Computed values

r²SCAN+rVV10 run on B2AsP(001) surface (space group I-42d, tetragonal) finished: surface energy per unit area = 2.23 J/m2
rev-vdW-DF2 run on BaIrGeO6 (space group P312) (remark: not the ground state; doubtful) finished: atomic volume = 14.8 Å³ per atom
r²SCAN run on FrAu2CuTe2 (space group C2/m, monoclinic) finished: orientationally averaged effective hole mass (harmonic average) = 0.542 m₀
r²SCAN+rVV10 with HSE06 band edges run on chalcopyrite CuGaTe2, H interstitial finished: ZPL position for hole capture by a center of charge 0 = 0.73 eV
PET-OMAD-S (machine-learned potential) run on ordered InP0.375Sb0.625 (space group P3m1, trigonal) finished: ΔEf = -0.07 eV atom⁻¹
r²SCAN run on Pt3AgB (space group R-3m) finished: ΔEf = -0.24 eV atom⁻¹
HSE06 run on SnSi2N2 (space group Cmc21, orthorhombic) finished: computed energy band gap = 2.00 eV
r²SCAN+rVV10 with HSE06 band edges run on As2Se3 (space group Pnma), Br on Se's site, site 4c at 0.37 0.25 0.56 (remark: The perfect crystal gains by a distortion that a defect or a carrier set off in another calculation, so it is probably unstable at 0 K, and these numbers are for the undistorted form) finished: (+/-) level relative to the valence band maximum = 1.09 eV, (+/-) level's depth below the conduction band minimum = 0.19 eV